Simulation summary

rock-salt GeTe (space group Fm-3m) was studied in r²SCAN, where its cell volume (8 atoms) equals 211.3 Å³ and its volume per atom equals 26.41 Å³.
CaNbWO₆ (space group Pc) was studied in r2SCAN+U, where its cell volume V (Z = 2) equals 226.8 Å³.
Within rVV10, W₂TiO₆ (space group P-6m2) is found to have a unit cell volume of 107.5 Å³, a number of atoms in the cell of 9 and a volume per atom of 11.94 Å³.
Pt₅Ge₂ (space group P4/mmm) was studied in r²SCAN, where its cell volume (7 atoms) equals 110.4 Å³ and its volume per atom equals 15.77 Å³.
Within r2SCAN+rVV10, Na₂ZnTiSe₄ (space group I-42m) is found to have a unit cell volume of 362.9 Å³, a number of atoms in the cell of 16 and a volume per atom of 22.68 Å³.
SrAg₃F₁₂ (space group R-3c) was studied in r²SCAN, where its cell volume V (hexagonal axes, Z = 6) equals 1308 Å³.
NbP (space group I4₁md) was studied in GGA-PBE, where its cell volume (Z = 4) equals 128.6 Å³ and its volume per atom equals 16.08 Å³.
Within PET-OMat-S (machine-learned potential), Zr3Sn (space group P63/mmc) is found to have a unit cell volume of 178.7 Å³ and a number of formula units Z of 2.
Hf₂Zr₂AuCu (space group C2/m) was studied in PET-OMat-S (machine-learned potential), where its conventional cell volume equals 240.9 Å³, its number of formula units Z equals 2 and its volume per atom equals 20.08 Å³.
Within GGA-PBEsol, Ni₄GeSi₃ (space group Pm) is found to have a unit cell volume (8 atoms) of 97.47 Å³.
Within PET-OMat-S (machine-learned potential), Fe₈Pt (space group I4/mmm) is found to have a conventional cell volume of 220.5 Å³ and a number of formula units Z of 2.
Sn3GeO8 (space group I-42m) was studied in PET-OMat-S (machine-learned potential), where its unit cell volume (24 atoms) equals 271.6 Å³.
RhSbTe (space group P2₁3) was studied in r2SCAN+rVV10, where its volume of the conventional unit cell equals 264.8 Å³ and its number of atoms in the cell equals 12.
Within GGA-PBEsol, KLi₅Bi₂ (space group P3m1) is found to have a volume of the unit cell (8 atoms) of 204.1 Å³.
Co (space group Im-3m) was studied in LDA, where its conventional cell volume (2 atoms) equals 20.40 Å³.
Within SevenNet-l3i5 (machine-learned potential), GeRuSi (space group F-43m) is found to have a unit cell volume of 194.8 Å³ and a number of formula units Z of 4.
Within r²SCAN, Sr₂CrWO₈ (space group I-4) is found to have a cell volume (Z = 2) of 343.9 Å³.
NbW₂C₂N (space group Amm2) was studied in GGA-PBEsol, where its conventional cell volume equals 125.2 Å³ and its number of formula units Z equals 2.
Sc₄Ta₂In₃C₃ (space group C2/c) was studied in r²SCAN, where its cell volume V equals 828.0 Å³ and its number of formula units Z equals 4.
Within HSEsol, Cu₅AuGa₂Al₄O₁₂ (space group P2/m) is found to have a unit cell volume of 245.3 Å³ and a number of atoms in the cell of 24.
Within GGA-PBEsol, L12 FePd3 (space group Pm-3m) is found to have a volume of the conventional unit cell (4 atoms) of 56.27 Å³.
ZnSi₃C₂N₂ (space group P-4m2) was studied in r²SCAN, where its volume of the conventional unit cell equals 82.16 Å³ and its number of atoms in the cell equals 8.
Mn₃Fe₄ (space group I4mm) was studied in SevenNet-l3i5 (machine-learned potential), where its volume of the conventional unit cell (Z = 2) equals 157.9 Å³ and its volume per atom equals 11.28 Å³.
Al₃B₂P₂As₃ (space group R3m) was studied in MACE-MPA-0 (machine-learned potential), where its unit cell volume (hexagonal axes, Z = 3) equals 564.1 Å³.